Calculated properties

At the r2SCAN level, TbV4Fe8 (#139) shows a V/N of 13.6 Å³/atom.